Calculations on the niobium vanadium carbide NbV3C4 (Pm-3m, cubic) with PET-OMAD-S (machine-learned potential) yield a unit cell volume (8 atoms) of 75.20 Å³.